Computed values

* Ba2(TeO2)(TeO3) (Pm): DFT (r2SCAN) energy above hull 83 meV/atom, cohesive energy 4.55 eV/atom, density 5.43 g/cm³, formation energy with spin-orbit coupling -2.009 eV/atom
* Ba3Te2S (P-3m1): r2SCAN+rVV10 energy above hull 28 meV/atom, cohesive energy 4.66 eV/atom, density 4.92 g/cm³, formation energy with spin-orbit coupling -2.194 eV/atom
* CsMgVI6 (C2): r2SCAN+U+rVV10 energy above hull 67 meV/atom, density 4.04 g/cm³, formation energy with spin-orbit coupling -1.004 eV/atom
* Cu2Co(AsO4)2 (P-1): r2SCAN+U energy above hull 32 meV/atom, density 4.98 g/cm³
* Ba2Nb2O7 (C2/m): DFT (r2SCAN) energy above hull 105 meV/atom, cohesive energy 6.43 eV/atom, density 4.23 g/cm³
* FrLiSO4 (Pnma): DFT (r2SCAN) energy above hull 0.0 meV/atom, density 4.64 g/cm³, formation energy with spin-orbit coupling -2.037 eV/atom
* KTaI3Cl3 (R3m): r2SCAN+rVV10 energy above hull 68 meV/atom, cohesive energy 3.47 eV/atom, density 3.77 g/cm³, formation energy with spin-orbit coupling -1.269 eV/atom
* barium gallate (BaGa2O4) (P63): DFT (r2SCAN) energy above hull 6 meV/atom, cohesive energy 5.17 eV/atom, density 5.15 g/cm³
* CaCl2 (P42/mnm): r2SCAN+rVV10 energy above hull 13 meV/atom, cohesive energy 4.41 eV/atom, density 2.19 g/cm³; vs expt.: CaCl2 (C35, Pnnm): density = 2.152 g/cm³; CaCl2 (Pnnm): cohesive energy = 1217.4 kJ/mol, or 4.2058 eV per atom (298 K, enthalpy of atomisation at 298.15 K)
* SrLuGe4N7 (P63mc): DFT (r2SCAN) energy above hull 0.0 meV/atom, cohesive energy 4.95 eV/atom, density 6.38 g/cm³
* Sr2CaAs2 (P-3m1): r2SCAN+rVV10 energy above hull 80 meV/atom, cohesive energy 3.74 eV/atom, density 3.96 g/cm³
* thallium(I) sulfide (Tl2S) (R3): r2SCAN+rVV10 energy above hull 0.0 meV/atom, cohesive energy 3.01 eV/atom, density 8.46 g/cm³, formation energy with spin-orbit coupling -0.349 eV/atom; vs expt.: density = 8.39 g/cm³ (carlinite); Tl2S (R-3): cohesive energy = 2.52 eV per atom (heats of formation), formation enthalpy = -97.1 kJ/mol, or -0.335 eV/atom (298 K)
* C30H40S8 (P-1): r2SCAN+rVV10 energy above hull 107 meV/atom, cohesive energy 4.54 eV/atom, density 1.40 g/cm³
* ordered LiZrPtGa0.5Al0.5 (P-4m2): DFT (r2SCAN) energy above hull 0.0 meV/atom, cohesive energy 4.99 eV/atom, density 8.98 g/cm³, formation energy with spin-orbit coupling -0.944 eV/atom
* K2MgHF3 (Immm): DFT (r2SCAN) energy above hull 17 meV/atom, cohesive energy 3.82 eV/atom, density 2.60 g/cm³
* TlAc2InO6 (P21/c): DFT (r2SCAN) energy above hull 3 meV/atom, cohesive energy 5.36 eV/atom, density 9.40 g/cm³, formation energy with spin-orbit coupling -2.490 eV/atom
* RbNbO(SO4)2 (Pnma): DFT (r2SCAN) energy above hull 0.0 meV/atom, cohesive energy 4.94 eV/atom, density 3.26 g/cm³
* ordered Rb1.5Na0.5S (Ibam): r2SCAN+rVV10 energy above hull 41 meV/atom, cohesive energy 2.85 eV/atom, density 2.96 g/cm³
* Ba12FeSi3S20 (Pm): r2SCAN+rVV10 energy above hull 4 meV/atom, cohesive energy 4.98 eV/atom, density 4.17 g/cm³
* K2(NO2)(NO3) (P1): DFT (r2SCAN) energy above hull 17 meV/atom, cohesive energy 3.84 eV/atom, density 2.06 g/cm³
* Ag(BF4)2 (C2/m): r2SCAN+rVV10 energy above hull 27 meV/atom, cohesive energy 4.64 eV/atom, density 3.73 g/cm³
* Ag7NbS6 (P1): DFT (r2SCAN) energy above hull 33 meV/atom, cohesive energy 3.50 eV/atom, density 5.78 g/cm³
* RbAuTe (Pmma): r2SCAN+rVV10 energy above hull 0.0 meV/atom, cohesive energy 3.12 eV/atom, density 6.41 g/cm³, formation energy with spin-orbit coupling -0.725 eV/atom
* RbGaUBr6 (P-31c): r2SCAN+U energy above hull 107 meV/atom, density 3.93 g/cm³
* C20H20Br2CuN4O4 (P-1): r2SCAN+rVV10 energy above hull 206 meV/atom, cohesive energy 4.91 eV/atom, density 1.97 g/cm³
* Zn3Mn3O8 (C2/m): DFT (r2SCAN) energy above hull 18 meV/atom, cohesive energy 4.53 eV/atom, density 5.52 g/cm³
* Ag3VS4 (P-43m): r2SCAN+rVV10 energy above hull 58 meV/atom, cohesive energy 3.76 eV/atom, density 4.02 g/cm³
* C19H14Cl3N2ORh (P-1): r2SCAN+rVV10 energy above hull 259 meV/atom, cohesive energy 5.13 eV/atom, density 1.87 g/cm³
* MnPaBr6 (R-3): r2SCAN+U+rVV10 energy above hull 36 meV/atom, density 5.13 g/cm³, formation energy with spin-orbit coupling -1.486 eV/atom
* Cs2Ca(TeO3)2 (R-3m): DFT (r2SCAN) energy above hull 7 meV/atom, cohesive energy 4.12 eV/atom, density 4.75 g/cm³, formation energy with spin-orbit coupling -1.835 eV/atom
* SiOCl2 (P-1): r2SCAN+rVV10 energy above hull 16 meV/atom, cohesive energy 4.64 eV/atom, density 2.14 g/cm³
* CaFe2O4-type BaDy2S4: r2SCAN+rVV10 (remark: 4f levels left out) energy above hull 0.0 meV/atom, density 5.52 g/cm³; vs expt.: density = 5.48 g/cm³ (CaFe2O4 type, X-ray density)